Fe2Co3Ni3 (space group P-1) by EAM (force field) -> unit cell volume (8 atoms) 89.07 Å³
WMoN2 (space group P3m1) by GGA-PBEsol -> volume of the conventional unit cell (8 atoms) 79.45 Å³, volume per atom 9.932 Å³
HgAg2SiS2Se2 (space group C2) by rev-vdW-DF2 -> unit cell volume 385.4 Å³, number of formula units Z 2
Hf3O (space group R-3c) by r²SCAN -> cell volume V (hexagonal axes) 411.4 Å³, number of formula units Z 6, volume per atom 17.14 Å³
IrV2ZrSi4 (space group Pm) by GGA-PBEsol -> unit cell volume 114.1 Å³, number of formula units Z 1
manganese(II) nitrate (Mn(NO3)2) (space group Pa-3) by HSE06+D3 -> unit-cell volume 448.2 Å³, number of formula units Z 4
copper aluminum sulfide (CuAlS2) (space group Cmmm) by HSE06+D3 -> unit cell volume (Z = 4) 302.4 Å³
VTaC2 (space group P4/mmm) by PET-OMAD-S (machine-learned potential) -> conventional cell volume 39.96 Å³, number of formula units Z 1
Nb3Ta2 (space group Fmmm) by r²SCAN -> unit cell volume 360.9 Å³, number of formula units Z 4
YCsS2O8 (space group P-3m1) by GGA-PBEsol -> unit cell volume 220.4 Å³, number of formula units Z 1
dyscrasite (Ag3Sb) (space group Pmm2) by r²SCAN -> cell volume 78.82 Å³, number of formula units Z 1, volume per atom 19.71 Å³
6R-PbI2 (space group R-3m) by r2SCAN+rVV10 -> volume of the unit cell (hexagonal axes) 383.5 Å³, number of formula units Z 3
BaSb2Te4 (space group R-3m) by r2SCAN+rVV10 -> volume of the conventional unit cell (hexagonal axes, 21 atoms) 751.2 Å³
C4H14Cl2N2OV (space group C2/c) by r2SCAN+rVV10 -> unit cell volume 931.2 Å³, number of atoms in the cell 96
W3CaLi4O12 (space group P2/c) by GGA-PBEsol -> cell volume V 432.4 Å³, number of atoms in the cell 40
Ge2ZrTiO8 (space group Imm2) by GGA-PBEsol -> unit cell volume 252.7 Å³, number of formula units Z 2